DFT results

Al₂ZnGeO₆ (R3, rhombohedral)
functional: HISS+SOC
cell volume (hexagonal axes, Z = 3): 268.4 Å³

LaWO₄ (I4₁/a, tetragonal)
functional: PET-OMat-S (machine-learned potential)
cell volume (Z = 4): 353.2 Å³

BaSrScTaO₆ (P4/nmm, tetragonal)
functional: GGA-PBEsol
cell volume: 267.6 Å³
number of atoms in the cell: 20

RuRhCo₂Al₄ (Pmm2, orthorhombic)
functional: MACE-MPA-0 (machine-learned potential)
cell volume (Z = 2): 202.2 Å³

PtNi₃Si₄ (Pm, monoclinic)
functional: GGA-PBE
cell volume (8 atoms): 104.3 Å³

BaSrCrNbO₆ (F4̄3m, cubic)
functional: GGA-PBEsol
remark: not the ground state
cell volume (Z = 4): 496.2 Å³

ordered PbI₁.₅Cl₀.₅ (Pmn2₁, orthorhombic)
functional: rev-vdW-DF2
cell volume (12 atoms): 430.2 Å³
volume per atom: 35.85 Å³

YBiV2O8 (I-4m2)
functional: r²SCAN
cell volume (Z = 2): 331.4 Å³